Simulation summary

compound & space group & method & energy of formation [eV per atom] \\
\hline
orthorhombic LaAl & #63 & r2SCAN meta-GGA & -0.47 \\